Simulation summary

With PET-MAD-S 1.6 (machine-learned potential), we obtain for Hf3CN2 (space group C2/m, No. 12) a unit cell volume (Z = 4) of 286.5 Å³. Calculations on CuGaC4N4 (space group P-43m) with MS1 yield a unit cell volume (10 atoms) of 198.2 Å³. With LDA, we obtain for IrPd (space group P-6m2) a unit cell volume (Z = 1) of 27.99 Å³. With GGA-PBEsol, we obtain for MgPdBN (space group P4/nmm, No. 129) a unit cell volume (8 atoms) of 95.20 Å³. Calculations on Ba2InSb2 (space group Cmc21, No. 36) with r2SCAN+rVV10 yield a unit cell volume (20 atoms) of 794.4 Å³. Calculations on NbW2CN2 (space group P-6m2, No. 187) with GGA-PBEsol yield a unit cell volume of 61.94 Å³, a number of atoms in the cell of 6 and a volume per atom of 10.32 Å³. With GGA-PBEsol, we obtain for Pd7Li (space group Fm-3m, No. 225) a unit cell volume (32 atoms) of 455.3 Å³. Calculations on SrPuO3 (space group Pnma) with r²SCAN yield a unit cell volume (Z = 4) of 313.4 Å³.